DFT results

* cobalt monogermanide (Pnma): r2SCAN+U (remark: without LO-TO splitting) highest optical phonon frequency at Γ 283 1/cm
* Ag2 Be1 Sn1 Te4 (I-42m): DFT-r2SCAN (remark: without LO-TO splitting) highest optical phonon frequency at Γ 441 1/cm
* MgPdO3 (R-3): DFT-r2SCAN (remark: without LO-TO splitting) highest optical phonon frequency at Γ 659 1/cm
* Mg2Zn3S3Te2 (R3m), +1% uniaxial strain along [1-100]: DFT-HSE06 (remark: without LO-TO splitting) highest optical phonon frequency at Γ 365 1/cm
* Ba1 Ca1 O9 P2 V1 (P2_1/c): r2SCAN+U (remark: without LO-TO splitting) highest optical phonon frequency at Γ 1167 1/cm
* Cd3 O4 Zn1 (Cmmm): DFT-r2SCAN (remark: has imaginary modes; without LO-TO splitting) highest optical phonon frequency at Γ 502 1/cm
* LiLa2AuO2Se2 (P-4m2): MACE-MPA-0 (machine-learned potential) (remark: without LO-TO splitting) highest optical phonon frequency at Γ 432 1/cm
* Ba2 O5 Tl2 (Ima2), +2.4% isotropic strain within the (001) plane: N12 (remark: without LO-TO splitting) highest optical phonon frequency at Γ 527 1/cm
* F6 Hf1 Sr1 (R-3m): r2SCAN+D3(BJ)-ATM (remark: without LO-TO splitting) highest optical phonon frequency at Γ 625 1/cm
* F6 K1 Rh1 Sr1 (P312), +1% isotropic strain within the (11-20) plane: DFT-r2SCAN (remark: without LO-TO splitting) highest optical phonon frequency at Γ 525 1/cm
* Al1 Ga1 In1 Sb3 (Imm2): DFT-r2SCAN (remark: without LO-TO splitting) highest optical phonon frequency at Γ 320 1/cm
* titanyl sulfate (Pnma): DFT-r2SCAN (remark: has imaginary modes; without LO-TO splitting) highest optical phonon frequency at Γ 1267 1/cm